Calculated properties

Compound	Space group	System	Theory	Remark	Result
K₃Al₂As₃	P2₁/m	As-on-Al antisite (As(Al))	r2SCAN+rVV10 with HSE06 band edges	further charges may be stable	(+/0) charge transition level above the VBM 0.48 eV; (+/0) charge transition level below the CBM 1.60 eV; (0/2-) charge transition level above the VBM 1.26 eV; (0/2-) charge transition level below the CBM 0.83 eV
NdP₅	P2₁/m	(010)-oriented surface, terminated by half a layer of NdP, with P beneath, from the bulk band edges	HSE06	4f levels left out	VBM depth below vacuum 4.78 eV
Ca₃Zn₃Al	C2/m	-	r²SCAN	-	N_3d(EF) of Ca in states/(eV·Ca atom) 0.58; N_3d(EF) of Zn in states/(eV·Zn atom) 0.007; N_3p(EF) of Al in states/(eV·Al atom) 0.50
LaCoGe₃	I4mm	-	rVV10	-	magnetic moment 0.00 μ_B/atom
Ba₃Ce₂UN₆	C2/m	-	r²SCAN	-	magnetic moment 0.11 μ_B/atom
defect chalcopyrite ZnGa₂Te₄	I4̄	interstitial H atom (Hᵢ)	r2SCAN+rVV10 with HSE06 band edges	-	(+/-) charge transition level above the VBM 1.00 eV; (+/-) charge transition level below the CBM 0.80 eV
Zn₃TeS₂	Cc	-	r²SCAN	-	powder d_eff 16.0 pm/V; largest nonlinear optical coefficient d with fundamental and second harmonic polarised in the same direction 22.3 pm/V; Miller's delta 0.105 pm/V
Y4MgRh	F-43m	-	r²SCAN	-	shear modulus G 23.3 GPa; Young modulus 61.2 GPa; negative ratio of transverse to axial strain 0.31; crystallographic density Dx 4.89 g/cm^3; bulk modulus of elasticity 54.6 GPa; universal elastic anisotropy index 0.01
HfTiNbCu	P4mm	-	WC	-	mean density of states in a window of roughly ±0.2 eV centred on EF 1.129 states/eV per atom; average electron speed at the Fermi level 3.307 10⁵ m/s
amorphous Al0.8Zr0.2O1.6 on 3C-SiC	-	-	r2SCAN with hybrid band edges	a learned potential made the glass; this method failed its lab check	conduction-edge offset (Al₀.₈Zr₀.₂O₁.₆ relative to 3C-SiC) 2.223 eV; valence-edge offset (hole barrier) 2.474 eV
LaAlBr₆	P1̄	-	r²SCAN	-	E_form -1.78 eV atom⁻¹
Nd₃Pd₅Sn₅	C2/m	-	r²SCAN	-	average Bader charge of Nd 1.54 e; average Bader charge of Pd -0.84 e; average Bader charge of Sn -0.09 e
AgIr₃O₈	C2/m	(311)-oriented surface	r²SCAN	-	γ_surf 1.32 J m⁻²
Sc₄NbTe₄	C2/m	in the unit cell of Sc₄SbTe₄	HSE06	-	mean density of states in a window of roughly ±0.2 eV centred on EF 0.332 states/eV per atom
ZrCrB	P4/nmm	-	r2SCAN + SOC	-	orbital moment μL of Cr for spins parallel to the c axis -0.004 μ_B; Cr orbital moment for magnetization along the a axis -0.004 μ_B
Li₂RhPtCd₂In₂	P4̄m2	-	r²SCAN	-	volume-normalised absorption cross-section of a small spherical particle in water over 400–700 nm 28 μm²/μm³; volume-normalised absorption cross-section of a small spherical particle in water over 700–1350 nm 3.3 μm²/μm³
YS₂	P2₁/c	-	r²SCAN	-	c-axis hole mass mh,c 0.17 m0; effective hole mass parallel to b 0.37 m0; a-axis hole mass mh,a 17 m0
La₃CS₂	Fddd	-	r²SCAN	-	ħω_p 3.16 eV; RMS Fermi velocity 5.61 ×10⁵ m/s; product of resistivity and mean free path 28.8 ×10⁻¹⁶ Ω m²; minimum plasma frequency 2.86 eV; largest principal value of ωp 3.36 eV; resistivity–mean free path product along the best axis 26.0 ×10⁻¹⁶ Ω m²
BaSBr	Immm	-	optPBE-vdW	-	softest optical mode frequency at q = 0 (negative if unstable) 49.96 cm-1
Al₃Sc(111)/rock salt-type MgO(001) stack	-	-	r2SCAN+rVV10	this method failed a lab check: a work of adhesion's change between two substrates	interface separation energy 0.73 J m⁻²; Wad (capped at 2γ_metal) 0.73 J m⁻²; contact angle 121 °
wurtzite GaP	-	O dopant on a P site (O(P))	r2SCAN with HSE06 band edges	-	number of unpaired electrons in the +1 charge state 0.00; number of unpaired electrons in the 0 charge state 1; number of unpaired electrons in the -1 charge state 0.00
Tl₅AuO₂Se	P4/mmm	in the unit cell of Cs₅AuO₂Se	r²SCAN	-	mean distance to the closest neighbouring atom 2.744 angstrom; average distance from the Tl site to its 2 nearest neighbors 2.961 angstrom
Y₃CuGeSe₇	P6₃	absolute temperature 300 K	r²SCAN	-	phonon frequency at which cumulative κ_lat reaches 50% of the total 32 cm-1; phonon frequency at which cumulative κ_lat reaches 90% of the total 97 cm-1
P3221 SiO2(10-10) on P21/m HfSe3(001)	-	-	r2SCAN+rVV10	-	shortest interatomic distance across the interface 1.95 angstrom